NbSn2 (Fddd) was studied in SevenNet-0 (machine-learned potential), where its unit cell volume equals 1095 Å³, its number of atoms in the cell equals 48 and its volume per atom equals 22.81 Å³. triclinic Ca4NiCo2O9 (P1, triclinic) was studied in r²SCAN, where its unit cell volume (Z = 1) equals 182.6 Å³.